Calculated properties

Compound & Space group & Method & Cell volume V (hexagonal axes, 30 atoms) [Å³] \\
\hline
GaAlO3 & R-3c & PW91 & 286.0 \\